Calculated properties

Compound & Space group & Theory & Unit-cell volume [Å³] & Number of formula units Z & Volume per atom [Å³] \\
\hline
LiZnGa & Pnma & r2SCAN meta-GGA & 179.2 & 4 & 14.93 \\